Simulation summary

TeBr (space group C2/m), scheme: MBD, parts: chains / HSE06+MBD / interchain binding energy (HSE06+MBD): 123 meV/Å